Computed values

## InAlSb (In content 62.2%) (F-43m), random solid solution
HSE06 results
bandgap Eg (VBM → CB at L): 1.35 eV
band gap from the valence band maximum to the conduction band edge near k = (0.39, 0.39, 0.39): 1.42 eV

## cubic CdTe (100) grown on monoclinic Ag2SiS3 (001)
r2SCAN+rVV10 results
W_sep: 0.758 J/m2
shortest nearest-neighbor distance across the interface: 2.68 Å
dipole-induced potential shift at the interface: 0.162 eV

## Mo2Co3Si (P63/mmc)
r2SCAN results
mean atomic volume: 11.9 Å3/atom

## Sc2Mn4Si3C3 (C2/c)
r2SCAN results
principal EFG component Vzz at the Sc site: -1.03 ×10²¹ V/m²
(Vxx − Vyy)/Vzz at the Sc site: 0.17
Sc quadrupolar coupling magnitude: 5.46 MHz
highest Sc NQR frequency: 1.17 MHz

## C12H8Cl2FeO4S8 (P-1)
r2SCAN+rVV10 results
stiffness matrix element C24: -9.0 GPa
stiffness matrix element C25: 4.8 GPa
stiffness matrix element C26: -5.9 GPa
stiffness matrix element C34: -3.4 GPa
stiffness matrix element C35: 2.6 GPa
stiffness matrix element C36: -4.6 GPa

## Zr2VC2N (P-3m1)
PET-OMAD-S (machine-learned potential) results
minimum optical phonon frequency ω_min at the Γ point (imaginary modes negative): 150.1 1/cm

## BaSr4Au2O8 (I4/mmm), V_Au
r2SCAN with HSE06 band edges results
no-phonon line energy for hole trapping by the defect in charge state -1: 1.51 eV

## rubidium manganese trichloride (P4/mbm)
r2SCAN results
remark: not the ground state
ρ_calc: 3.180 g/cm3
mean NN distance: 2.731 Å
a: 7.143 Å
unit-cell edge length c: 5.052 Å
average distance d_avg from Rb to the 8 nearest atoms: 3.563 Å
experiment: RbMnCl3 (hexagonal, hexagonal BaTiO3 type, P63/mmc): density = 3.09 g/cm³ (pycnometry)

## KNdTe2 (R-3m), negative charge carriers (e⁻)
HSE06 results
max. power factor/τ (T = 300 K): 13 ×10¹⁰ W/(m K² s)
max. power factor/τ (T = 600 K): 35 ×10¹⁰ W/(m K² s)
max. power factor/τ (T = 900 K): 62 ×10¹⁰ W/(m K² s)

## Tm2MoO6 (C2/c)
r2SCAN results
stiffness matrix element C46: 10.5 GPa

## C3H5N3S (P2_1/c)
r2SCAN+rVV10 results
average electron effective mass: 4.80 m_0

## nickel metasilicate (R-3), temperature: 300
Boltzmann equation in r2SCAN+U results
remark: without scattering by spins
directionally averaged κL at 300 K (BTE, r2SCAN+U): 23.30 W/mK
r2SCAN+U phonon thermal conductivity at 300 K in the direction of poorest heat conduction: 21.4 W/mK
κL,max/κL,min at 300 K from the r²SCAN+U phonon BTE: 1.14

## magnesium indium oxide (Imma), start: r²SCAN
GW (G0W0@r2SCAN) results
calculated band-gap energy: 3.52 eV

## MgAs2 (I4122)
r2SCAN results
remark: signs depend on the cell's orientation
ionic part of the EO coefficient r41: -0.43 pm/V

## Ag16OsTa15O48 (R-3)
r2SCAN results
calculated band-gap energy: 1.05 eV

## D022 vanadium trialuminide (I4/mmm)
r2SCAN results
G: 111 GPa
Young's modulus of elasticity: 260 GPa

## C10H10Cl2 (P21)
r2SCAN+rVV10 results
average electron effective mass: 1.60 m_0

## CsCu3O2 (P-3m1)
r2SCAN+rVV10 results
G: 12 GPa
Young's modulus of elasticity: 31 GPa

## V2WFe (Pmma)
r2SCAN + SOC results
mL(Fe) with spins along the a direction: 0.052 μB

## L12 VPt3
WC results
electronic density of states near the Fermi level (within about 0.2 eV): 1.103 states/eV per atom
mean Fermi velocity ⟨vF⟩: 2.440 10⁵ m/s
electron spin polarization in an energy window around EF: 73.67 %
largest single-site spin moment (m_max): 1.422 μB
experiment: VPt3 (phase not stated): ordered moment = 1 μB (for V, 1.7 K, atomically ordered)

## CrVSe5 (P2_1/m)
r2SCAN+rVV10 results
mean atomic volume: 20.8 Å3/atom

## Ba4SiP4 (P-43n)
HSE06 results
calculated band-gap energy: 1.74 eV

## Ti3Ir2Sn3 (P-62m), W_Ti, 1 of 9 replaced
HSE06 results
remark: doubtful: the average over energy may be far from the value at the Fermi level itself, and can even change the other way
electronic density of states near the Fermi level (within about 0.4 eV): 0.515 states/eV per atom

## MgSnF6 (R-3), Si substituting for Sn, 1 in 4
PBEsol results
ΔE_sub: -3.24 eV